Q: What does r2SCAN give for Mg₁₁Ba₆F₃₄ (space group P-1, no. 2) (evaluated at temperature T = 300 K)?
A: The cutoff frequency for 50% of the phonon heat transport in 100 nm grains is 45 cm⁻¹ and the cutoff frequency for 90% of the phonon heat transport in 100 nm grains is 256 cm⁻¹.

Q: What does r2SCAN give for PtNbZr₂ (space group Ama2, no. 40)?
A: The ΔHf is -0.56 eV/atom.

Q: What does PBEsol give for a neutral gallium antisite on the tin site (Ga_Sn) in SnAlGa₆ (space group P4/mmm, no. 123) (32-atom supercell)?
A: The D(E) averaged from about 0.4 eV below to about 0.4 eV above EF is 0.481 states/eV per atom.

Q: What does r2SCAN give for Zr6Rh2N (space group C2/m)?
A: The bandwidth of hyperbolic dispersion is 0.00 eV and the average interband ε₂ between 800 and 2500 nm is 41.